First-principles data

Crystal  Space group  Theory  Remark  Result
C66H34 glass (density 1.743 g/cm³)  -  r2SCAN+rVV10  a learned potential made the glass  vibrational entropy at 300 K 0.707 k_B per atom; zero-point energy (ZPE) 213 meV/atom
Ti4MoCo3  P4/mmm  PBEsol+DMFT  -  Sommerfeld constant 24.752 mJ/(mol K²)
δ-NiIn  Pm-3m  DFT (r2SCAN)  -  orientation-averaged linear thermal expansion coefficient α_L(300 K) 17.32 ppm/K; Grüneisen coefficient at a temperature of 300 K 2.659; C_p(300 K) 50.76 J/(mol K); entropy at 298.15 K 77.82 J/(mol K)
AgCoF5  C2/c  r2SCAN+U  -  Cv (T = 50 K) 35.7 J/(mol K); Cv (T = 100 K) 79.8 J/(mol K); Cv (T = 200 K) 128.1 J/(mol K); Cv (T = 298 K) 149.1 J/(mol K); Cv (T = 600 K) 167.3 J/(mol K); Cv (T = 1000 K) 172.2 J/(mol K)
La2Ni3RuSi4  P-4m2  DFT (r2SCAN)  -  distance to the convex hull 5 meV/atom; cohesive energy of the solid 5.49 eV/atom; DOS at E_F 0.41 per eV per atom; unenhanced Sommerfeld coefficient γ 9.6 mJ/(mol K²); mass per unit volume 6.77 g cm⁻³
PrNi2B2C  I4/mmm  DFT (r2SCAN)  -  Cv (T = 50 K) 19.2 J/(mol K); Cv (T = 100 K) 52.8 J/(mol K); Cv (T = 200 K) 94.2 J/(mol K); Cv (T = 298 K) 114.6 J/(mol K); Cv (T = 600 K) 136.8 J/(mol K); Cv (T = 1000 K) 144.6 J/(mol K)
C8H24O12Si8  R-3  r2SCAN+rVV10  -  S_vib at 50 K 83 J/(mol K); S_vib at 100 K 213 J/(mol K); S_vib at 200 K 458 J/(mol K); S_vib at 298 K 666 J/(mol K); S_vib at 600 K 1175 J/(mol K); S_vib at 1000 K 1664 J/(mol K)
CuGeAs2  I-42d  DFT (r2SCAN)  -  distance to the convex hull 33 meV/atom; cohesive energy of the solid 3.40 eV/atom; DOS at E_F 0.52 per eV per atom; unenhanced Sommerfeld coefficient γ 4.84 mJ/(mol K²); mass per unit volume 5.59 g cm⁻³